DFT results

La3Mg in #225 by PBE -> unit cell volume (Z = 4) 546.4 Å³, volume per atom 34.15 Å³